[LDA] Ge3Sn in P21/m: volume of the conventional unit cell = 195.9 Å³, number of atoms in the cell = 8
[HSE06] Al₄Cu₅Ta in P4/mmm: volume of the conventional unit cell = 135.1 Å³, number of formula units Z = 1
[HSE06] HfZn in P4/mmm: volume of the conventional unit cell = 36.00 Å³, number of formula units Z = 1
[r²SCAN] In₈MgLa₂ in P4/mmm: volume of the conventional unit cell = 296.8 Å³, number of formula units Z = 1, volume per atom = 26.98 Å³
[r²SCAN] MgSc₅Si in C2/c: volume of the conventional unit cell = 1294 Å³, number of atoms in the cell = 56, volume per atom = 23.11 Å³
[mBEEF] AuPdYb₂Sb₂ in P4̄m2: volume of the conventional unit cell (Z = 1) = 142.1 Å³, volume per atom = 23.68 Å³
[CHGNet 0.3.0 (machine-learned potential)] Ge₃SiO₈ in P2: volume of the conventional unit cell = 109.2 Å³, number of formula units Z = 1, volume per atom = 9.101 Å³
[MACE-MPA-0 (machine-learned potential)] ScNi4Pb in Cmmm: volume of the conventional unit cell (Z = 2) = 183.2 Å³
[GGA-PBEsol] BAlN₂ in Pmn2₁: volume of the conventional unit cell = 64.00 Å³, number of formula units Z = 2, volume per atom = 8.000 Å³
[PET-OMat-S (machine-learned potential)] InPd₂ in Pnma: volume of the conventional unit cell (12 atoms) = 204.4 Å³
[Stillinger-Weber (force field)] Zn₄SeTe₃ in Cm: volume of the conventional unit cell = 430.3 Å³, number of formula units Z = 2
[r²SCAN+rVV10] PdSbAs in P2₁3: volume of the conventional unit cell = 244.6 Å³, number of formula units Z = 4, volume per atom = 20.38 Å³
[r²SCAN+rVV10] Ba₃Ge in Cmcm: volume of the conventional unit cell = 731.2 Å³, number of atoms in the cell = 16, volume per atom = 45.70 Å³
[r²SCANh] BaN₃Cl in P2₁/m: volume of the conventional unit cell (Z = 2) = 193.9 Å³
[r²SCAN] GaYLi₂Te₄ in I4̄: volume of the conventional unit cell = 539.3 Å³, number of atoms in the cell = 16
[r²SCAN+SOC] GaNb₆Ti in Amm2: volume of the conventional unit cell (16 atoms) = 280.8 Å³
[r²SCAN] CaZnNI in Cmcm: volume of the conventional unit cell (16 atoms) = 385.0 Å³, volume per atom = 24.06 Å³
[GGA-PBEsol] InSbSnS in R3m: volume of the conventional unit cell (hexagonal axes) = 357.2 Å³, number of atoms in the cell = 12
[WC] In₄NSb₃ in P4̄m2: volume of the conventional unit cell = 232.9 Å³, number of formula units Z = 1
[r²SCAN] AlMnB in Cmcm: volume of the conventional unit cell (Z = 4) = 126.0 Å³
[r²SCAN] ZnMn3O4 in I-42m: volume of the conventional unit cell = 201.6 Å³, number of formula units Z = 2, volume per atom = 12.60 Å³
[r²SCAN+rVV10] ε-Cu3Sn in Pmmn: volume of the conventional unit cell = 111.3 Å³, number of formula units Z = 2
[r²SCAN] AlInGaBSb4 in Pm: volume of the conventional unit cell = 220.0 Å³, number of atoms in the cell = 8, volume per atom = 27.51 Å³
[GGA-PBEsol] AlRu₂Ti in P4/mmm: volume of the conventional unit cell = 54.82 Å³, number of atoms in the cell = 4